FeMnV2 (No. 225)
functional: r2SCAN
cell volume: 211.8 Å³
number of atoms in the cell: 16

Cu3PtRh2 (No. 156)
functional: HSE06
cell volume: 79.22 Å³
number of formula units Z: 1

antimony(III) sulfide (Sb2S3) (No. 166)
functional: PET-MAD-S 1.6+D3(BJ) (machine-learned potential)
cell volume (hexagonal axes, 15 atoms): 360.4 Å³

CaNb2O4 (No. 57)
functional: HSE06
cell volume: 348.3 Å³
number of atoms in the cell: 28

CoNiPtSi6 (No. 107)
functional: PBE
cell volume (18 atoms): 253.1 Å³

Ac2O7Zr2 (No. 227)
functional: r2SCAN
cell volume: 1334 Å³
number of formula units Z: 8

Ga6NP5 (No. 156)
functional: PBEsol
cell volume: 223.4 Å³
number of atoms in the cell: 12
volume per atom: 18.61 Å³

BiLaOSe2 (No. 129)
functional: r2SCAN
cell volume: 253.0 Å³
number of atoms in the cell: 10

I3KPd (No. 65)
functional: r2SCAN+rVV10
cell volume (20 atoms): 863.4 Å³

CdAgCu (I4mm)
functional: PBEsol
cell volume: 94.78 Å³
number of formula units Z: 2

BKO5Te (No. 33)
functional: r2SCAN
cell volume (Z = 8): 775.7 Å³

AlZr5 (No. 65)
functional: r2SCAN+rVV10
cell volume (Z = 2): 259.6 Å³

InVSe2 (P-6m2)
functional: r2SCAN
cell volume (4 atoms): 86.55 Å³
volume per atom: 21.64 Å³

GeO12Si4Sn (No. 5)
functional: MACE-MPA-0 (machine-learned potential)
cell volume (36 atoms): 513.4 Å³

Fe2GeMn (No. 225)
functional: HSE06
remark: doubtful
cell volume: 219.4 Å³
number of atoms in the cell: 16
volume per atom: 13.71 Å³

Al2Ge2O7 (No. 15)
functional: PBEsol
cell volume (Z = 4): 507.9 Å³

HfReSe3Te (P3m1)
functional: rVV10
cell volume: 149.7 Å³
number of formula units Z: 1

AlHf2N MAX phase
functional: LDA
cell volume (Z = 2): 120.7 Å³

Ag2PdF3Br (Amm2)
functional: vdW-DF-cx
cell volume (Z = 2): 243.8 Å³
volume per atom: 17.41 Å³

Co2Ga8Pr (No. 55)
functional: r2SCAN
cell volume: 706.2 Å³
number of formula units Z: 4

CoNi3GeSi3 (Pm)
functional: GFN1-xTB (tight binding)
remark: doubtful: it relaxed to a cell whose proportions differ from the given one's by over 8%
cell volume: 106.1 Å³
number of formula units Z: 1

CaNiO6Si2 (No. 15)
functional: r2SCAN
cell volume (40 atoms): 435.6 Å³

Rh2ZnZr (No. 123)
functional: r2SCAN
cell volume (Z = 1): 60.84 Å³

palladium (Pd) (No. 225)
functional: optB86b-vdW
cell volume: 59.58 Å³
number of atoms in the cell: 4